First-principles data

hexagonal CuK3Cs2As2 (#194) by r2SCAN+rVV10 -> E_f -0.46 eV per atom
Ca6Bi2AsP (P21/c), Li on Ca's site, site 4e at 0.14 0.04 0.25, in the growth that favours it most by r2SCAN+rVV10 with HSE06 band edges (remark: further charges may be stable) -> energy of formation for net charge 0 with the electron chemical potential at the VBM 1.32 eV, energy of formation for net charge -1 with the electron chemical potential at the VBM 1.55 eV
trigonal Zn3Rh2Ni (#164) by r2SCAN -> reflectance at 450 nm 54 %, reflectance at 550 nm 57 %, reflectance at 633 nm 58 %, reflectance at 650 nm 57 %
FeAu3O6 (C2/m) by r2SCAN+U -> average phonon frequency of the Fe atoms 239 cm⁻¹, average phonon frequency of the Au atoms 158 cm⁻¹, average phonon frequency of the O atoms 477 cm⁻¹
tetragonal AgTa2 (#129) by EAM (force field) (remark: doubtful: it relaxed to a cell whose proportions differ from the given one's by over 8%) -> minimum optical phonon frequency ω_min at the Γ point (imaginary modes negative) 68.74 cm⁻¹
rhombohedral AlInAs2 (#160), As antisite on the Al site by HSE06 -> transition level ε(+1/+2) measured from the VBM 0.21 eV, transition level ε(+1/+2) measured down from the CBM 1.17 eV, transition level ε(0/+1) measured from the VBM 0.59 eV, transition level ε(0/+1) measured down from the CBM 0.80 eV
orthorhombic CuLa2SbSe4S (#62) by r2SCAN+rVV10 -> rigidity modulus 24 GPa, elastic modulus 65 GPa
monoclinic Ga6ZnAg (#12) by r2SCAN -> N(E_F) 0.31 per eV per atom